| Crystal | Symmetry | System | Functional | Magnetic-ion character at the poorer band edge in DMFT, set to 0 if gapless or if a wide band determines the gap [%] | Electronic heat capacity coefficient by DMFT [mJ/(mol K²)] |
|---|---|---|---|---|---|
| divanadium nitride (V2N) | Pnnm | double counting: fixed, kelvin: 600 | PBEsol+DMFT at 600 K with a fixed double counting | 0.0 | 5.7 |
| Ni8VS8 | Fm-3m | double counting: fixed, kelvin: 600 | PBEsol+DMFT at 600 K with a fixed double counting | 0.0 | 15.3 |
| pyrite-type nickel disulfide (NiS2) | Pa-3 | double counting: fixed, kelvin: 600 | PBEsol+DMFT at 600 K with a fixed double counting | 0.0 | 8.7 |
| 4H-barium rhodate (BaRhO3) | - | - | PBEsol+DMFT at 600 K | 0.0 | 22.5 |
| siegenite (Ni2CoS4) | - | double counting: fixed, kelvin: 600 | PBEsol+DMFT at 600 K with a fixed double counting | 0.0 | 11.2 |
| AgCo8S8 | Fm-3m | double counting: fixed, kelvin: 600 | PBEsol+DMFT at 600 K with a fixed double counting | 0.0 | 51 |
| Ti3Fe2H2 | I4/mmm | double counting: fixed, kelvin: 600 | PBEsol+DMFT at 600 K with a fixed double counting | 0.0 | 3.50 |
| 4H-barium ruthenate (BaRuO3) | P6_3/mmc | double counting: following, kelvin: 600 | PBEsol+DMFT at 600 K | 0.0 | 21.0 |